1. SnPtS3Te in P3m1: r²SCAN+rVV10 unit cell volume 137.7 Å³, number of atoms in the cell 6
2. CoPtGe in P21/m: r2SCAN unit cell volume (6 atoms) 82.86 Å³, volume per atom 13.81 Å³
3. rhombohedral ordered Sc$_{0.5}$In$_{0.5}$N in R$\bar{3}$m: optB88-vdW unit cell volume (hexagonal axes, 12 atoms) 146.4 Å³, volume per atom 12.20 Å³
4. monoclinic Ag2 Li1 O6 Sc3 in C2/m: r2SCAN unit cell volume (24 atoms) 323.4 Å³